- BaCuP (space group P-6m2), at 300 K: r²SCAN a-axis lattice thermal conductivity of a single 100 nm grain 2.5 W/mK, lattice thermal conductivity along the b axis within a single 100 nm grain 2.5 W/mK, lattice contribution to the thermal conductivity along c within one grain of size 100 nm 3.6 W/mK
- BaY2S4 (space group Cmcm), at 300 K: r2SCAN+rVV10 a-axis lattice thermal conductivity of a single 100 nm grain 3.4 W/mK, lattice thermal conductivity along the b axis within a single 100 nm grain 1.6 W/mK, lattice contribution to the thermal conductivity along c within one grain of size 100 nm 1.7 W/mK
- KCaBr3 (space group Pnma), at 300 K: r2SCAN+rVV10 a-axis lattice thermal conductivity of a single 100 nm grain 0.64 W/mK, lattice thermal conductivity along the b axis within a single 100 nm grain 0.67 W/mK, lattice contribution to the thermal conductivity along c within one grain of size 100 nm 0.51 W/mK
- Ba5In4Te4S7 (space group Imm2), at 600 K: r2SCAN+rVV10 a-axis lattice thermal conductivity of a single 100 nm grain 0.99 W/mK, lattice thermal conductivity along the b axis within a single 100 nm grain 0.41 W/mK, lattice contribution to the thermal conductivity along c within one grain of size 100 nm 0.48 W/mK
- Ba4CeMn3O12 (space group R-3m), at 300 K: r2SCAN+U a-axis lattice thermal conductivity of a single 100 nm grain 2.4 W/mK, lattice thermal conductivity along the b axis within a single 100 nm grain 2.4 W/mK, lattice contribution to the thermal conductivity along c within one grain of size 100 nm 2.4 W/mK
- Mn2O3F (space group Amm2), at 600 K: r2SCAN+U a-axis lattice thermal conductivity of a single 100 nm grain 14 W/mK, lattice thermal conductivity along the b axis within a single 100 nm grain 8.9 W/mK, lattice contribution to the thermal conductivity along c within one grain of size 100 nm 2.2 W/mK
- MgBeTe2 (space group I-42d), at 300 K: r2SCAN+rVV10 a-axis lattice thermal conductivity of a single 100 nm grain 7.4 W/mK, lattice thermal conductivity along the b axis within a single 100 nm grain 7.4 W/mK, lattice contribution to the thermal conductivity along c within one grain of size 100 nm 6.5 W/mK
- ZnIn2Se4 (space group P-42m), at 600 K: r2SCAN+rVV10 a-axis lattice thermal conductivity of a single 100 nm grain 1.9 W/mK, lattice thermal conductivity along the b axis within a single 100 nm grain 1.9 W/mK, lattice contribution to the thermal conductivity along c within one grain of size 100 nm 1.9 W/mK
- BaDy2PdO5 (space group P4/mbm), at 600 K: r²SCAN a-axis lattice thermal conductivity of a single 100 nm grain 1.6 W/mK, lattice thermal conductivity along the b axis within a single 100 nm grain 1.6 W/mK, lattice contribution to the thermal conductivity along c within one grain of size 100 nm 2.0 W/mK
- SrSbO2Cl (space group Cmcm), at 600 K: r²SCAN a-axis lattice thermal conductivity of a single 100 nm grain 1.6 W/mK, lattice thermal conductivity along the b axis within a single 100 nm grain 0.70 W/mK, lattice contribution to the thermal conductivity along c within one grain of size 100 nm 3.8 W/mK
- LuMoO4 (space group C2/c), at 600 K: r2SCAN+U a-axis lattice thermal conductivity of a single 100 nm grain 2.9 W/mK, lattice thermal conductivity along the b axis within a single 100 nm grain 2.2 W/mK, lattice contribution to the thermal conductivity along c within one grain of size 100 nm 2.8 W/mK